Formula	Space group	Method	Formation energy [eV per atom]
tetragonal Th2Zr2Ir	I4/mmm	r²SCAN	-0.24
Nb6IrPd	I4/mmm	GGA-PBEsol	-0.20
orthorhombic K3LiAs2O7	C222_1	r²SCAN	-1.88
rhombohedral Sn5Te6	R-3m	r2SCAN+rVV10	-0.27